DFT results

delafossite ScCuO2 (R-3m), -1.2% uniaxial strain along [0001] / PET-MAD-S 1.6 (machine-learned potential) / average κL at 300 K 23.89 W/(m K) / in-plane (⊥ c) lattice thermal conductivity at 300 K 18.51 W/(m K) / κL along the c axis at 300 K 34.66 W/(m K) / directionally averaged lattice thermal conductivity at 300 K without isotope scattering 24.43 W/(m K)
Al4P3As (I-42m, tetragonal), +1.2% strain applied along the [001] axis / PET-OMat-S (machine-learned potential) / average κL at 300 K 40.51 W/(m K) / in-plane (⊥ c) lattice thermal conductivity at 300 K 41.53 W/(m K) / κL along the c axis at 300 K 38.49 W/(m K) / directionally averaged lattice thermal conductivity at 300 K without isotope scattering 40.51 W/(m K)